Crystal & Symmetry & System & Method & Result \\
\hline
perovskite lanthanum scandate & - & Sc 2p3/2 XPS peak & DFT-HSE06 & core-electron binding energy (CEBE) measured from the VB top 397.33 eV \\
orthorhombic perovskite scandium aluminate & - & O 1s XPS peak & DFT-HSE06 & core-electron binding energy (CEBE) measured from the VB top 526.73 eV \\
Sr₅Nb₄O₁₅ & No. 165 & Sr 3d XPS peak, reference: strontium, in space group 225 & DFT-r2SCAN & core-electron binding energy (CEBE) measured from the VB top 131.01 eV; XPS binding energy shift -3.19 eV; initial-state contribution to the binding energy shift -4.84 eV; core-hole screening contribution to the binding energy shift 1.66 eV \\
MgZnO2 & Pna21 & Zn 2p3/2 core level & DFT-HSE06 & core-electron binding energy (CEBE) measured from the VB top 1016.11 eV \\
AgCd₂GaS₄ & No. 31 & S 2p XPS peak, reference: 2H-TaS2, in space group 194 & DFT-r2SCAN & core-electron binding energy (CEBE) measured from the VB top 160.99 eV; XPS binding energy shift 0.18 eV; initial-state contribution to the binding energy shift -0.41 eV; core-hole screening contribution to the binding energy shift 0.59 eV \\
delafossite LaCuO₂ & - & O 1s XPS peak, reference: IrO2, in space group 136 & DFT-r2SCAN & core-electron binding energy (CEBE) measured from the VB top 528.90 eV; XPS binding energy shift -1.10 eV; initial-state contribution to the binding energy shift -2.39 eV; core-hole screening contribution to the binding energy shift 1.29 eV \\
HZO & No. 2 & Hf 4f XPS peak, reference: hafnium, in space group 194 & DFT-r2SCAN & core-electron binding energy (CEBE) measured from the VB top 14.26 eV; XPS binding energy shift 0.06 eV; initial-state contribution to the binding energy shift -1.85 eV; core-hole screening contribution to the binding energy shift 1.91 eV \\